Simulation summary

We ran r2SCAN+rVV10 on Ba2P2S6 (P21/c, No. 14) and found that its magnetic moment is 0.00 μB per formula unit.
When PbCrS2 (P4/nmm, No. 129) is calculated with LDA (remark: another spin order may be lower), the magnetic moment is 3.20 μB per formula unit.
When MnPdF6 (Fm-3m, No. 225) is calculated with PBE, the total spin moment is 5.00 μB per formula unit.
When Cd2TeS (P3m1, No. 156) is calculated with r2SCAN+rVV10, the net magnetic moment is 0.00 μB per formula unit.
We ran r2SCAN on HoTi2Ga4 (I4/mmm, No. 139) (remark: 4f moments left out) and found that its magnetic moment is 0.00 μB per formula unit.
We ran PBEsol on post-perovskite CaRhO3 and found that its magnetic moment per formula unit is 0.95 μB.
When cubic Sr2NiWO6 (Fm-3m, No. 225) is calculated with LDA (remark: other calculations of this phase find no net moment), the total spin moment is 2.0 μB/formula unit.
When CaEuAu2Bi2 (P3m1, No. 156) is calculated with r2SCAN+rVV10, the magnetic moment is 6.99 μB per formula unit.
We ran r2SCAN+rVV10 on InAlS3 (P61) and found that its magnetic moment per formula unit is 0.00 μB.
We ran r2SCAN+rVV10 on TeSe2 (P-3m1) and found that its total spin moment per formula unit is 0.00 μB.
We ran r2SCAN on Lu6Cu2Sn (Immm) and found that its total spin moment is 0.00 μB per formula unit.
We ran r2SCAN on Ag(AsF6)F (Pnma, No. 62) and found that its magnetic moment is 0.00 μB/formula unit.
When Mo2Sb3P2 (P-1) is calculated with r2SCAN+rVV10, the total magnetic moment per formula unit is 0.00 μB.
We ran r2SCAN+U on Cr2O(PO4) (C2/c) and found that its total spin moment per formula unit is 0.00 μB.
When Cu2HfO3 (P-1, No. 2) is calculated with r2SCAN, the total spin moment is 0.00 μB per formula unit.
We ran PBEsol+SOC on Hf2MnCo3 (R-3m, No. 166) and found that its total magnetic moment is 2.51 μB per formula unit.
We ran r2SCAN+U on Cu3Ta7O19 (P63/mcm) and found that its total spin moment is 0.00 μB/formula unit.
When FePtNi4 (P2/m, No. 10) is calculated with r2SCAN (remark: another spin order may be lower), the magnetic moment is 6.60 μB per formula unit.
When As2FeGaO6 (R3, No. 146) is calculated with revPBE (remark: another spin order may be lower), the magnetic moment per formula unit is 5.0 μB.
We ran r2SCAN on HfS2 (Fd-3m, No. 227) and found that its net magnetic moment is 0.00 μB/formula unit.
When MnNiAs (F-43m) is calculated with r2SCAN, the total spin moment is 4.01 μB/formula unit.
When Co2Pd2Ni3 (R3m, No. 160) is calculated with BEEF-vdW (remark: another spin order may be lower), the magnetic moment is 5.89 μB per formula unit.
We ran rev-vdW-DF2 on matlockite-type BaIF (P4/nmm) and found that its magnetic moment is 0.00 μB per formula unit.
When Y7Sc4AsN12 (P3m1, No. 156) is calculated with r2SCANh, the net moment per formula unit is 0.00 μB.